First-principles data

crystal  symmetry  theory  result
rhombohedral Sc4AgMg2In  R-3m  SOGGA  unit-cell volume (hexagonal axes, 24 atoms) 507.7 Å³
trigonal copper thiogallate (CuGaS2)  P3m1  PET-OMat-S (machine-learned potential)  unit cell volume (Z = 1) 77.49 Å³
tetragonal MgInAlO4  P4122  DFT (r2SCAN)  unit-cell volume 303.5 Å³; number of atoms in the cell 28
tetragonal niobium tetratelluride (NbTe4)  P4/mcc  r2SCAN+SOC  unit cell volume 303.4 Å³; number of atoms in the cell 10
monoclinic Co2MnSiO6  P21/c  r2SCAN+U  volume of the unit cell (40 atoms) 406.4 Å³
monoclinic WPt2Pd2  C2/m  DFT (r2SCAN)  cell volume V (10 atoms) 150.6 Å³
tetragonal MgMnZn  P4/nmm  DFT (PBEsol)  cell volume V 87.22 Å³; number of formula units Z 2
tetragonal Pb2Fe2OS2F2  I4/mmm  HISS  unit-cell volume 300.6 Å³; number of formula units Z 2
TiGe  P4/mmm  SCAN  cell volume V (2 atoms) 31.07 Å³
orthorhombic W2MoO9  Cmmm  PET-OMat-S (machine-learned potential)  conventional cell volume (Z = 2) 372.0 Å³
tetragonal MoPt5Cu4  P4/mmm  DFT (r2SCAN)  unit cell volume (Z = 1) 138.0 Å³
cubic HfPdNiAl  F-43m  rSCAN  unit cell volume 240.9 Å³; number of formula units Z 4
cubic CdRhNiSn  F-43m  DFT (PBEsol)  conventional cell volume (Z = 4) 248.1 Å³
Co  I4/mmm  DFT (PBEsol)  unit cell volume (2 atoms) 21.10 Å³
Cu3Au-type PtCu3  -  PET-OMat-S (machine-learned potential)  volume of the conventional unit cell (Z = 1) 51.35 Å³; volume per atom 12.84 Å³
rhombohedral YCuSTe  R-3m  PET-OMat-S (machine-learned potential)  unit cell volume (hexagonal axes, 24 atoms) 570.6 Å³
rhombohedral Ta4WC5  R-3m  DFT (r2SCAN)  unit cell volume (hexagonal axes) 328.5 Å³; number of atoms in the cell 30
trigonal Rb2AgCrCl6  P-3m1  r2SCAN+U  conventional cell volume 281.8 Å³; number of atoms in the cell 10
Be7Al8ReSi8N24  P1  DFT (r2SCAN)  unit cell volume (Z = 1) 442.6 Å³
rhombohedral Cd3Zn4Te7  R3m  r2SCAN+rVV10  cell volume (hexagonal axes) 1294 Å³; number of atoms in the cell 42
rhombohedral HfNbCN  R3m  DFT (PBE)  unit cell volume (hexagonal axes) 138.7 Å³; number of formula units Z 3
monoclinic K3La2YS6  C2/m  r2SCAN+rVV10  volume of the conventional unit cell (24 atoms) 662.9 Å³
La4Ga2Si3Ge3  C2  vdW-DF2  unit-cell volume 610.9 Å³; number of formula units Z 2
monoclinic Mn2CoNb2O8  C2/c  PBE+U  cell volume V (Z = 4) 625.0 Å³
YZrSi2  P21/m  DFT (PBE)  unit-cell volume (8 atoms) 156.8 Å³
MgB4C2N2  Pmc21  DFT (r2SCAN)  unit cell volume 176.9 Å³; number of formula units Z 2
LaAg2Si2  I4/mmm  DFT (PBEsol)  unit cell volume (10 atoms) 190.9 Å³
tetragonal Hf2RuCu  P4/mmm  PET-OMat-S (machine-learned potential)  volume of the conventional unit cell (4 atoms) 68.06 Å³
trigonal Mg3CdCu6Ga2  P3m1  DFT (r2SCAN)  conventional cell volume 174.7 Å³; number of formula units Z 1; volume per atom 14.56 Å³
monoclinic La8Bi2AsP3Te2  C2/m  DFT (PBEsol)  unit-cell volume 969.9 Å³; number of atoms in the cell 32
rhombohedral CaInAsSe  R3m  SevenNet-0 (machine-learned potential)  unit cell volume (hexagonal axes, 12 atoms) 395.0 Å³
tetragonal vanadium(IV) sulfide (VS2)  P42/mnm  BEEF-vdW  conventional cell volume (6 atoms) 106.0 Å³